Calculated properties

Ba2Se2S [Cmc21]; PBEsol; bulk modulus K: 38 GPa